Simulation summary

According to G₀W₀@r2SCAN, P8O19 (Pm) (gap: G0W0) has a computed Eg^dir (G0W0, no excitonic effects) of 8.95 eV.